With DFT-r2SCAN, we obtain for Zr2InMg (space group P4/mmm) a unit-cell volume of 88.93 Å³ and a number of atoms in the cell of 4.
With DFT-HSE06, we obtain for RbAlPH (space group P63mc) a unit-cell volume (8 atoms) of 173.9 Å³.
With r2SCAN+rVV10, we obtain for tellurium dioxide (space group Aea2) a unit cell volume of 168.2 Å³ and a number of formula units Z of 4.
With r2SCAN+rVV10, we obtain for Ru2Pd3Sb5 (space group P-1) a unit cell volume of 775.2 Å³ and a number of atoms in the cell of 40.
With DFT-PBEsol, we obtain for CuAuAgIn (space group P4$_2$/mmc) a volume of the unit cell (Z = 2) of 131.9 Å³.
Calculations on MoCu3 (space group Pmmn) with EAM (force field) (remark: doubtful: it relaxed to a cell whose proportions differ from the given one's by over 8%) yield a unit cell volume of 108.3 Å³ and a number of atoms in the cell of 8.
With rev-vdW-DF2, we obtain for orthorhombic copper(II) sulfide (space group Cmcm) a conventional cell volume (Z = 12) of 405.4 Å³.
Calculations on PtPdFe3 (space group I4mm) with MACE-MPA-0 (machine-learned potential) yield a cell volume V of 136.3 Å³ and a number of atoms in the cell of 10.
Calculations on K$_2$Na$_2$PoTe (space group P4/nmm) with DFT-r2SCAN yield a cell volume (12 atoms) of 433.7 Å³ and a volume per atom of 36.14 Å³.
With DFT-r2SCAN, we obtain for Ti$_4$GaC$_2$ (space group Cmcm) a unit cell volume of 363.7 Å³ and a number of formula units Z of 4.
With DFT-HSE06, we obtain for Ru3Co (space group Imm2) a cell volume V of 104.2 Å³ and a number of atoms in the cell of 8.
Calculations on barium zincate (space group Pna2$_1$) with DFT-PBEsol yield a unit cell volume (16 atoms) of 268.0 Å³.
With DFT-PBEsol, we obtain for InB3P2Sb2 (space group Cmm2) a unit cell volume (16 atoms) of 292.8 Å³.
With DFT (LDA), we obtain for TiMo$_4$Cu (space group F$\bar{4}$3m) a unit-cell volume of 373.2 Å³ and a number of formula units Z of 4.
Calculations on β-copper(I) chloride with DFT-PBE yield a volume of the unit cell of 81.65 Å³, a number of atoms in the cell of 4 and a volume per atom of 20.41 Å³.
Calculations on Hg$_8$Cd$_3$RhTe$_8$S$_4$ (space group Cm) with r2SCAN+rVV10 yield a unit-cell volume of 1437 Å³ and a number of atoms in the cell of 48.
Calculations on Li5CuSe3 (space group P3m1) with DFT-HSE06 yield a unit-cell volume of 155.5 Å³ and a number of atoms in the cell of 9.
With MACE-MPA-0 (machine-learned potential), we obtain for fct CoPt a unit cell volume of 27.05 Å³ and a number of atoms in the cell of 2.
Calculations on HfZr2GeO8 (space group P2/m) with MACE-MPA-0 (machine-learned potential) yield a unit-cell volume of 147.4 Å³, a number of formula units Z of 1 and a volume per atom of 12.29 Å³.
With DFT-PBE, we obtain for NaMo3Se3 (space group P63/m) a conventional cell volume of 304.0 Å³ and a number of formula units Z of 2.
With DFT-r2SCAN, we obtain for Li₃MgNO₄U (space group Cm) a unit cell volume of 205.8 Å³ and a number of formula units Z of 2.
With DFT-PBEsol, we obtain for CaLa$_3$Y$_4$C$_{16}$ (space group I4mm) a unit-cell volume of 712.6 Å³ and a number of formula units Z of 2.
Calculations on ZrIr$_2$Si$_2$ (space group I4/mmm) with DFT-r2SCAN yield a cell volume V of 154.7 Å³ and a number of atoms in the cell of 10.
With rev-vdW-DF2, we obtain for η-Cu$_2$In (space group P6$_3$/mmc) a volume of the conventional unit cell of 91.21 Å³ and a number of atoms in the cell of 6.
Calculations on calcium selenate (space group I4$_1$/a) with SCAN yield a volume of the conventional unit cell of 295.7 Å³ and a number of formula units Z of 4.
Calculations on FeB-type YNi with MACE-MPA-0 (machine-learned potential) yield a unit cell volume of 162.3 Å³ and a number of formula units Z of 4.
Calculations on ZrPtSi (space group Pnma) with DFT-r2SCAN yield a conventional cell volume (Z = 4) of 196.2 Å³.
Calculations on cubic perovskite cesium lead fluoride with PET-OMat-S+D3(BJ) (machine-learned potential) yield a cell volume V (5 atoms) of 115.3 Å³ and a volume per atom of 23.06 Å³.
With DFT-PBEsol, we obtain for Mo$_3$Ni (space group Pm$\bar{3}$m) a cell volume V (Z = 1) of 56.21 Å³.
Calculations on TiTaRu2 (space group P4/mmm) with DFT-PBEsol yield a unit cell volume (Z = 1) of 59.15 Å³ and a volume per atom of 14.79 Å³.
Calculations on RbCoRhCl$_6$ (space group C2) with r2SCAN+U+rVV10 yield a unit-cell volume of 485.6 Å³, a number of atoms in the cell of 18 and a volume per atom of 26.98 Å³.
Calculations on HoNi₂Ge₂ (space group #139) with r2SCAN+rVV10 yield a unit cell volume (10 atoms) of 155.4 Å³ and a volume per atom of 15.54 Å³.